Simulation summary

With DFT-r2SCAN, we obtain for TiMo3 (Pm-3n) a cell volume (8 atoms) of 127.0 Å³.

With DFT-PBE, we obtain for Mn$_4$GaP$_8$ (I4$_1$/a) a unit-cell volume of 770.1 Å³ and a number of formula units Z of 4.

Calculations on KCdGeO$_3$F (P$\bar{6}$m2) with DFT-r2SCAN yield a volume of the conventional unit cell (Z = 1) of 120.3 Å³.

Calculations on CoPtGeSi (P2$_1$) with DFT-PBE yield a unit cell volume (8 atoms) of 113.2 Å³ and a volume per atom of 14.15 Å³.

With DFT-PBEsol, we obtain for CsBa2AsBr2 (P-6m2) a unit cell volume (Z = 1) of 238.9 Å³.

Calculations on Ti2CoPb (F-43m) with WC yield a volume of the unit cell of 257.1 Å³, a number of formula units Z of 4 and a volume per atom of 16.07 Å³.

Calculations on Ta$_3$V$_3$RhNi (R3) with PET-OMat-S (machine-learned potential) yield a unit-cell volume (hexagonal axes) of 360.4 Å³, a number of atoms in the cell of 24 and a volume per atom of 15.02 Å³.

With r2SCAN+rVV10, we obtain for Ag2HgGeS4 (I-4) a volume of the unit cell (Z = 2) of 365.1 Å³.

Calculations on CdSnTe$_2$ (R$\bar{3}$m) with DFT-PBEsol yield a volume of the unit cell (hexagonal axes) of 346.8 Å³ and a number of formula units Z of 3.

With WC, we obtain for PtS (P4$_2$/mmc) a cell volume V (Z = 2) of 73.96 Å³.

With r2SCAN+rVV10, we obtain for AlTi$_2$Se$_4$ (C2/m) a unit cell volume of 273.4 Å³ and a number of formula units Z of 2.

With DFT-r2SCAN, we obtain for Al$_2$BAs$_3$ (I$\bar{4}$m2) a cell volume of 236.4 Å³ and a number of formula units Z of 2.

Calculations on ordered CdS$_{0.125}$Se$_{0.875}$ (Pm) with MACE-MPA-0 (machine-learned potential) yield a cell volume V (16 atoms) of 476.2 Å³.

With DFT-r2SCAN, we obtain for Ta3GaGe5 (C2) a conventional cell volume of 287.8 Å³ and a number of atoms in the cell of 18.

Calculations on La3RhZn3SnGe (P-6) with PET-MAD-S 1.6 (machine-learned potential) yield a cell volume of 206.3 Å³, a number of atoms in the cell of 9 and a volume per atom of 22.92 Å³.

With DFT-PBEsol, we obtain for MoFe$_3$ (P6$_3$/mmc) a unit cell volume of 89.52 Å³ and a number of atoms in the cell of 8.

With rVV10, we obtain for C$_{18}$H$_8$N$_4$O$_2$ (C2/m) a volume of the conventional unit cell of 613.5 Å³, a number of formula units Z of 2 and a volume per atom of 9.586 Å³.

Calculations on Ba$_2$YInAg$_2$S$_2$Se$_4$ (C2/m) with MACE-MPA-0 (machine-learned potential) yield a volume of the conventional unit cell of 633.6 Å³, a number of atoms in the cell of 24 and a volume per atom of 26.40 Å³.

Calculations on In$_3$GaN$_2$Sb$_2$ (Cm) with DFT-r2SCAN yield a cell volume V of 356.8 Å³, a number of formula units Z of 2 and a volume per atom of 22.30 Å³.

With DFT-r2SCAN, we obtain for TaHg$_3$ (Pm$\bar{3}$m) a volume of the unit cell of 79.80 Å³, a number of atoms in the cell of 4 and a volume per atom of 19.95 Å³.

With r2SCAN+rVV10, we obtain for Y$_2$Ni$_2$Sn (Immm) a unit-cell volume of 196.1 Å³, a number of atoms in the cell of 10 and a volume per atom of 19.61 Å³.

With DFT (LDA), we obtain for ringwoodite (Mg$_2$SiO$_4$) a cell volume V of 514.8 Å³ and a number of formula units Z of 8.

With DFT-PBEsol, we obtain for Na$_4$NiO$_4$ (C2/m) a unit cell volume of 233.5 Å³ and a number of formula units Z of 2.

Calculations on HfTi5Mo2Ga4 (C2/m) with DFT-PBEsol yield a cell volume V of 376.8 Å³ and a number of formula units Z of 2.